First-principles data

compound	space group	system	theory	coefficient of the T-linear term in the electronic heat capacity [mJ/(mol K²)]
Bi2In2Au5Co	P3m1	1 GPa	PBEsol+DMFT	13.52
Ir5Ti	F-43m	using the TiCo5 cell parameters	PBEsol+DMFT	13.980
Co4Y2Si3P	P4mm	under uniaxial strain of +2% in the [110] direction, other dimensions fixed	PBEsol+DMFT	29.17
In2Co	Fm-3m	-	PBEsol+DMFT	9.369